Simulation summary

Q: What does PBE+D3 give for MnBr2 (space group P-3m1) (remark: D3 may have made this false)?
A: The unit cell volume (3 atoms) is 77.91 Å³ and the volume per atom is 25.97 Å³.

Task: estimate the r2SCAN+D3(BJ) result for 1T-vanadium(IV) selenide (space group P-3m1).
Answer: cell volume (Z = 1) 60.89 Å³ and volume per atom 20.30 Å³

Q: What does r2SCAN give for Na2Si3O7 (disodium trisilicate) (space group P21/c)?
A: The cell volume V (48 atoms) is 645.6 Å³.

Task: estimate the MS2 result for FeSO4 (ferrous sulphate) (space group Pnma).
Answer: cell volume V (Z = 4) 284.6 Å³

Q: What does PBEsol give for intermetallic TaNbV2Ni12 (space group Fmm2)?
A: The unit cell volume is 726.4 Å³ and the number of atoms in the cell is 64.

Task: estimate the r2SCAN+rVV10 result for BiAsTe3 (space group Fdd2).
Answer: volume of the unit cell 2698 Å³ and number of atoms in the cell 80

Q: What does r2SCAN+rVV10 give for the cesium potassium mercury antimonide Cs2K2HgSb2 (space group R-3m)?
A: The unit cell volume (hexagonal axes) is 1026 Å³, the number of atoms in the cell is 21 and the volume per atom is 48.84 Å³.

Task: estimate the PBEsol result for intermetallic Fe3Co3Ni (space group I4mm).
Answer: conventional cell volume 152.1 Å³ and number of atoms in the cell 14

Q: What does r2SCAN+rVV10 give for UO2(SO4) (uranyl sulphate) (space group P21/c)?
A: The unit cell volume (Z = 4) is 471.7 Å³ and the volume per atom is 14.74 Å³.

Task: estimate the r2SCAN result for intermetallic Er2Co3Al9 (space group Cmcm).
Answer: cell volume 855.7 Å³, number of formula units Z 4 and volume per atom 15.28 Å³

Q: What does AM05 give for Cs2Rb4Au6Sb3As (space group Pm)?
A: The volume of the unit cell (16 atoms) is 534.0 Å³.

Q: What does r2SCAN give for the strontium barium zirconium oxide SrBaZr2O6 (space group Amm2)?
A: The conventional cell volume is 291.4 Å³ and the number of atoms in the cell is 20.

Q: What does PBEsol give for the barium strontium zirconium oxide BaSr2Zr3O9 (space group P-3m1)?
A: The unit-cell volume (Z = 1) is 214.0 Å³.

Q: What does PET-OMATPES (a learned potential that was trained on r2SCAN), at its own relaxed structure and not DFT's give for L21 MnRu2Si?
A: The volume of the unit cell (16 atoms) is 203.8 Å³.

Task: estimate the r2SCAN result for PbSb2O6 (lead metaantimonate) (space group R-3m).
Answer: cell volume (hexagonal axes) 1046 Å³ and number of formula units Z 9

Q: What does BEEF-vdW give for Ba6Al4B14O33 (space group P-1)?
A: The conventional cell volume (Z = 2) is 1489 Å³.

Q: What does r2SCAN give for the potassium silver gold arsenide K3Ag2AuAs2 (space group C2/m)?
A: The unit cell volume is 440.9 Å³ and the number of atoms in the cell is 16.

Q: What does r2SCAN give for intermetallic CsKCa2Bi2 (space group P4mm)?
A: The unit cell volume is 261.6 Å³ and the number of formula units Z is 1.

Q: What does r2SCAN+rVV10 give for the tin niobium telluride Sn3NbTe5 (space group P1)?
A: The cell volume V is 1121 Å³ and the number of formula units Z is 4.

Q: What does PBEsol give for RuNi (space group P-3m1)?
A: The unit cell volume is 48.34 Å³ and the number of formula units Z is 2.

Task: estimate the PBE result for the palladium nickel silicide PdNiSi2 (space group P21/m).
Answer: conventional cell volume (8 atoms) 109.5 Å³ and volume per atom 13.69 Å³

Q: What does HSE06 give for ZrCs2Cl4Br2 (space group C2/m)?
A: The volume of the conventional unit cell (18 atoms) is 630.9 Å³.

Task: estimate the HSE03 result for intermetallic MnPd2Pt9 (space group P4/mmm) (remark: doubtful).
Answer: unit cell volume 181.7 Å³ and number of formula units Z 1

Q: What does PET-MAD-S 1.6 (machine-learned potential) give for intermetallic AgCu2Al (space group F-43m)?
A: The unit cell volume (Z = 4) is 217.3 Å³ and the volume per atom is 13.58 Å³.